DFT results

r2SCAN gives tetragonal ZnCo<sub>5</sub>B<sub>2</sub> (I4/mcm, tetragonal) a unit-cell volume of 308.5 Å³ and a number of formula units Z of 4.

HSE06 gives Cu4TiSe4 (R3m) a unit-cell volume (hexagonal axes, Z = 3) of 559.4 Å³.

r2SCAN+U+rVV10 gives CuMn5O12 (C2/m) a unit-cell volume of 374.0 Å³, a number of formula units Z of 2 and a volume per atom of 10.39 Å³.

r2SCAN predicts that rhombohedral SnInScZnO<sub>6</sub> (R3, rhombohedral) has a unit-cell volume (hexagonal axes, 30 atoms) of 353.1 Å³ and a volume per atom of 11.77 Å³.

r2SCAN gives orthorhombic InCoMn<sub>2</sub> (Imm2, orthorhombic) a unit-cell volume of 121.0 Å³ and a number of formula units Z of 2.

PBEsol gives tetragonal Ga<sub>3</sub>CoLa (I4mm, tetragonal) a unit-cell volume of 182.7 Å³, a number of atoms in the cell of 10 and a volume per atom of 18.27 Å³.

r2SCAN+D3(BJ) predicts that cubic CS<sub>2</sub> (Pa-3, cubic) has a unit-cell volume of 315.1 Å³ and a number of atoms in the cell of 12.

LDA predicts that trigonal SnZrSSe<sub>3</sub> (P3m1, trigonal) has a unit-cell volume (6 atoms) of 142.9 Å³.

PBEsol predicts that CsRb2Cl3 (P-3m1) has a unit-cell volume of 186.0 Å³ and a number of atoms in the cell of 6.

r2SCAN predicts that tetragonal AlVZr (I4/mmm, tetragonal) has a unit-cell volume (12 atoms) of 217.2 Å³ and a volume per atom of 18.10 Å³.

PBEsol predicts that C14 Mg<sub>2</sub>Ca has a unit-cell volume (12 atoms) of 331.3 Å³ and a volume per atom of 27.61 Å³.

MACE-MPA-0 (machine-learned potential) predicts that AlBSbP (I212121) has a unit-cell volume (16 atoms) of 311.0 Å³.

WC gives tetragonal CuNaBr<sub>2</sub> (P4/mmm, tetragonal) a unit-cell volume (4 atoms) of 85.28 Å³.

PET-OMat-S (machine-learned potential) gives trigonal AlBN<sub>2</sub> (P3m1, trigonal) a unit-cell volume of 33.44 Å³, a number of formula units Z of 1 and a volume per atom of 8.360 Å³.

r2SCAN gives Pd2Au2Ag3 (C2/m) a unit-cell volume of 232.1 Å³ and a number of atoms in the cell of 14.

r2SCAN+rVV10 predicts that tetragonal TlK<sub>2</sub>Cl<sub>3</sub> (P4/mmm, tetragonal) has a unit-cell volume (6 atoms) of 158.8 Å³.

r2SCAN predicts that tetragonal Pd<sub>2</sub>YSi<sub>2</sub> (I4/mmm, tetragonal) has a unit-cell volume of 169.7 Å³ and a number of formula units Z of 2.

PET-OMat-S (machine-learned potential) predicts that anatase TiO2 (I41/amd) has a unit-cell volume of 140.7 Å³ and a number of atoms in the cell of 12.

PBE gives hexagonal SnMgLi (P6<sub>3</sub>/mmc, hexagonal) a unit-cell volume (Z = 2) of 133.2 Å³ and a volume per atom of 22.20 Å³.

SG4 gives tetragonal InCaSe<sub>2</sub> (P4/mmm, tetragonal) a unit-cell volume (Z = 1) of 99.87 Å³ and a volume per atom of 24.97 Å³.

MACE-MPA-0 (machine-learned potential) gives wurtzite GaAs (P63mc) a unit-cell volume of 94.81 Å³ and a number of formula units Z of 2.

PET-MAD-S 1.6+D3(BJ) (machine-learned potential) predicts that trigonal Ga<sub>5</sub>InAs<sub>6</sub> (P3m1, trigonal) has a unit-cell volume (12 atoms) of 280.6 Å³ and a volume per atom of 23.38 Å³.

PET-OMAD-S+D3(BJ) (machine-learned potential) predicts that trigonal BiSb<sub>5</sub>Te<sub>6</sub> (P3m1, trigonal) has a unit-cell volume of 356.3 Å³, a number of atoms in the cell of 12 and a volume per atom of 29.69 Å³.

EAM (force field) gives orthorhombic NiPdCo<sub>6</sub> (Pmm2, orthorhombic) a unit-cell volume of 93.18 Å³, a number of atoms in the cell of 8 and a volume per atom of 11.65 Å³.